Calculated properties

r²SCAN predicts that rhombohedral Mg2ScCr3S8 (R-3m) (300 K) has a lattice thermal conductivity (a) of 15 W/(m K), a lattice thermal conductivity (b) of 15 W/(m K) and a lattice thermal conductivity (c) of 15 W/(m K).
r²SCAN+U+rVV10 predicts that monoclinic VO(OH)2 (C2/c) (600 K) has a lattice thermal conductivity (a) of 7.0 W/(m K), a lattice thermal conductivity (b) of 9.1 W/(m K) and a lattice thermal conductivity (c) of 12 W/(m K).
r²SCAN predicts that orthorhombic Mg2(SeO3)F2 (Pnma) (300 K) has a lattice thermal conductivity of 6.6 W/(m K), an isotopically pure lattice thermal conductivity of 6.7 W/(m K), a lattice thermal conductivity in 100 nm grains of 4.7 W/(m K), a lattice thermal diffusivity of 2.4 mm²/s, an isochoric heat capacity of 2.71 MJ/(m³ K) and a heat capacity weighted anharmonic linewidth percent of frequency of 1.4.
r²SCAN gives LiLaTiO4 (P4/nmm) (at 600 K) a lattice thermal conductivity of 3.6 W/(m K), an isotopically pure lattice thermal conductivity of 3.6 W/(m K), a lattice thermal conductivity in 100 nm grains of 3.1 W/(m K), a lattice thermal diffusivity of 1.1 mm²/s, an isochoric heat capacity of 3.14 MJ/(m³ K) and a heat capacity weighted anharmonic linewidth percent of frequency of 6.3.
r²SCAN predicts that orthorhombic MgB4 (Pnma) (600 K) has a lattice thermal conductivity (a) of 5.4 W/(m K), a lattice thermal conductivity (b) of 9.4 W/(m K) and a lattice thermal conductivity (c) of 6.4 W/(m K).
r²SCAN+rVV10 gives monoclinic NaTlAc2Te4 (P2/m) (300 K) a lattice thermal conductivity (a) of 0.97 W/(m K), a lattice thermal conductivity (b) of 1.2 W/(m K) and a lattice thermal conductivity (c) of 0.72 W/(m K).
r²SCAN predicts that D03 FeCo3 (600 K) (remark: metallic, and in good metals electrons carry most of the heat; by PBEsol, their part is 200 W/(m K) at 300 K; the lattice part leaves out scattering by electrons, so may be too high) has a lattice thermal conductivity of 17 W/(m K), an isotopically pure lattice thermal conductivity of 17 W/(m K), a lattice thermal conductivity in 100 nm grains of 14 W/(m K), a lattice thermal diffusivity of 4.6 mm²/s, an isochoric heat capacity of 3.62 MJ/(m³ K) and a heat capacity weighted anharmonic linewidth percent of frequency of 0.98.
r²SCAN predicts that rhombohedral Mn2AlCr3Se8 (R-3m) (600 K) has a lattice thermal conductivity of 4.6 W/(m K), an isotopically pure lattice thermal conductivity of 4.7 W/(m K), a lattice thermal conductivity in 100 nm grains of 2.9 W/(m K), a lattice thermal diffusivity of 2.5 mm²/s, an isochoric heat capacity of 1.88 MJ/(m³ K) and a heat capacity weighted anharmonic linewidth percent of frequency of 1.7.
r²SCAN+rVV10 predicts that GaAlSb2 (I-42d) (at 600 K) has a lattice thermal conductivity of 17 W/(m K), an isotopically pure lattice thermal conductivity of 18 W/(m K), a lattice thermal conductivity in 100 nm grains of 5.1 W/(m K), a lattice thermal diffusivity of 12 mm²/s, an isochoric heat capacity of 1.41 MJ/(m³ K) and a heat capacity weighted anharmonic linewidth percent of frequency of 1.2.
r²SCAN gives NaNbO3 (Pna21) (at 300 K) a lattice thermal conductivity of 2.7 W/(m K), an isotopically pure lattice thermal conductivity of 2.7 W/(m K), a lattice thermal conductivity in 100 nm grains of 2.6 W/(m K), a lattice thermal diffusivity of 0.99 mm²/s, an isochoric heat capacity of 2.78 MJ/(m³ K) and a heat capacity weighted anharmonic linewidth percent of frequency of 4.4.
r²SCAN predicts that hexagonal La3BeAlS7 (P6_3) (600 K) has a lattice thermal conductivity of 1.3 W/(m K), an isotopically pure lattice thermal conductivity of 1.3 W/(m K), a lattice thermal conductivity in 100 nm grains of 1.0 W/(m K), a lattice thermal diffusivity of 0.71 mm²/s, an isochoric heat capacity of 1.79 MJ/(m³ K) and a heat capacity weighted anharmonic linewidth percent of frequency of 5.5.
r²SCAN+U predicts that tetragonal MgV2O4 (I4_1/a) (600 K) has a lattice thermal conductivity of 15 W/(m K), an isotopically pure lattice thermal conductivity of 15 W/(m K), a lattice thermal conductivity in 100 nm grains of 9.0 W/(m K), a lattice thermal diffusivity of 4.2 mm²/s, an isochoric heat capacity of 3.56 MJ/(m³ K) and a heat capacity weighted anharmonic linewidth percent of frequency of 1.8.